We ran DFT (r2SCAN) on Ca3NTe [Pm-3m, no. 221] and found that its N_3d(EF) of Ca in states/(eV·Ca atom) is 0.36, its N_2p(EF) of N in states/(eV·N atom) is 0.010, its N_5s(EF) of Te in states/(eV·Te atom) is 0.060 and its N_5p(EF) of Te in states/(eV·Te atom) is 0.039.